Computed values

| formula | symmetry | functional | energy above hull [meV/atom] | cohesive energy [eV/atom] | states at Fermi level [per eV per atom] | unenhanced Sommerfeld coefficient [mJ/(mol K²)] | density [g/cm³] |
|---|---|---|---|---|---|---|---|
| Pd7Al | Fm-3m | DFT-r2SCAN | 34 | 4.35 | 1.30 | 24.64 | 10.91 |